Simulation summary

* monoclinic W5MoBa2Se6 (space group No. 6): DFT (PBEsol) volume of the unit cell (14 atoms) 306.5 Å³
* trigonal Ge2Ga2S5 (space group No. 164): rev-vdW-DF2 volume of the unit cell (9 atoms) 173.9 Å³, volume per atom 19.32 Å³
* monoclinic Co3P4O14 (space group No. 14): r2SCAN+U volume of the unit cell (Z = 2) 488.5 Å³
* CuAl6 (space group Fmmm): EAM (force field) volume of the unit cell (28 atoms) 447.7 Å³
* monoclinic InCu2BiO4 (space group No. 10): MACE-MPA-0 (machine-learned potential) volume of the unit cell (Z = 1) 125.9 Å³, volume per atom 15.74 Å³
* TlCdInCl6 (space group P312): hybrid DFT (HSE06) volume of the unit cell 282.6 Å³, number of atoms in the cell 9, volume per atom 31.40 Å³
* Ag2VI3O11 (space group Pbca): r2SCANh volume of the unit cell 1952 Å³, number of formula units Z 8, volume per atom 14.35 Å³
* Sc3AlN2 (space group P63/mmc): DFT (PBEsol) volume of the unit cell (12 atoms) 170.9 Å³
* rhombohedral GeSb2SeTe3 (space group No. 160): r2SCAN+rVV10 volume of the unit cell (hexagonal axes) 624.3 Å³, number of atoms in the cell 21, volume per atom 29.73 Å³
* tetragonal Hf3Ge2 (space group No. 127): SCAN volume of the unit cell 182.7 Å³, number of formula units Z 2
* tetragonal Pt4Ni2Co3V3 (space group No. 119): DFT (r2SCAN) volume of the unit cell (Z = 2) 308.4 Å³
* monoclinic Be2NiB3 (space group No. 11): DFT (r2SCAN) volume of the unit cell (12 atoms) 89.28 Å³, volume per atom 7.440 Å³